DFT results

GGA-PBEsol predicts that Cu4 Hf3 Ta1 (space group P4/mmm) has a computed band gap of 0.00 eV.
GGA-PBEsol predicts that Ca1 Cu4 Sb12 (space group Im-3) has a volume of 24.3 Å3/atom.
HSE predicts that Cs3TeSe (space group P-6) has a computed band gap of 1.98 eV.
r2SCAN+SOC predicts that p-type transport in monoclinic silver carbonate (remark: The undoped crystal's own electrons and holes change the coefficient by 10 μV/K or more up to 10¹⁸ per cm³ at 600 K and up to 10¹⁹ at 900 K, and the second set's often at heavier doping and lower temperature too. Those values hang on the gap, and on giving electrons and holes the same relaxation time. r2SCAN usually makes a gap too narrow. HSE06 gives these bands a gap of 1.87 eV) has a thermopower at 300 K for a doping level of 1e+18 cm⁻³ of 635 μV/K, a thermopower at 300 K for a doping level of 1e+19 cm⁻³ of 437 μV/K, a thermopower at 300 K for a doping level of 1e+20 cm⁻³ of 246 μV/K and a thermopower at 300 K for a doping level of 1e+21 cm⁻³ of 83 μV/K.